Calculated properties

r²SCAN+rVV10 predicts that orthorhombic Ba$_{2}$Sr$_{4}$Pb$_{2}$NF (Cmmm) has a shear modulus of 29 GPa and a Young's modulus E of 69 GPa. r²SCAN with HSE06 band edges gives a manganese atom occupying an aluminum lattice site ($\mathrm{Mn_{Al}}$) in orthorhombic RbAlSiO$_{4}$ (Pna2$_{1}$) (in the growth limit that most favours this defect) a formation energy at the VBM for charge state +2 of -1.98 eV and a formation energy at the VBM for charge state -1 of 4.38 eV. r²SCAN+rVV10 gives an YMg(111)/MgB$_{9}$N(0001) junction (remark: this method failed a lab check: work of separation) an ideal work of separation (W$_{sep}$) of 3.27 J/m2. r²SCAN+rVV10 gives tetragonal Cd$_{4}$BeSe$_{5}$ (110) (I$\bar{4}$) (outermost layer a half layer of Se, subsurface Cd, from the bulk band edges) a surface ionization potential (IP) of 5.6 eV. r²SCAN+rVV10 gives a TiAl$_{3}$(001)/MgRh$_{2}$O$_{4}$(100) junction a shortest film–substrate distance of 1.77 Å and an interface dipole (ID) of -1.21 eV. r2SCAN predicts that orthorhombic Y$_{6}$CoIr (Pmc2$_{1}$) has a net spin moment of 0.0 μB per atom. r²SCAN+rVV10 predicts that a Ta$_{2}$Se(001)/CuBr(110) junction has a shortest film–substrate distance of 2.51 Å and an interface dipole (ID) of -0.73 eV. r2SCAN gives orthorhombic YFeScCrN$_{4}$ (Cmmm) a magnitude of the spin polarization at the Fermi level of 70 %. r2SCAN gives InP(110) with a CaGe$_{2}$ overlayer an interface energy E$_{int}$ of 0.02 J/m2. HSE06 predicts that orthorhombic CsCuZnS$_{2}$ (Cmme) has a calculated E$_{g}$^dir of 3.26 eV and a bandgap calculated with spin–orbit coupling (SOC) of 3.18 eV. DD-RSH-CAM predicts that an oxygen-site vacancy ($\mathrm{V_{O}}$) in cubic In$_{7}$GeIrO$_{8}$ (F$\bar{4}$3m) (Wyckoff position 16e at (0.6, 0.6, 0.6)) (remark: further charges may be stable) has a charge-state transition level (2+/0) referenced to the VBM of 1.54 eV and a charge-state transition level (2+/0) under the CBM of 0.06 eV. r²SCAN+U+rVV10 gives MgV8O20 (Pm) an average net Bader charge per Mg atom of 1.77 e, an average net Bader charge per V atom of 2.29 e and an average net Bader charge per O atom of -1.00 e.